r²SCAN predicts that orthorhombic perovskite praseodymium gallate (remark: 4f levels left out) has an energy above hull of 0.0 meV/atom and a density of 7.34 g/cm³. Measurements on it find a density of 7.399 g/cm³ (perovskite, from unit-cell volume).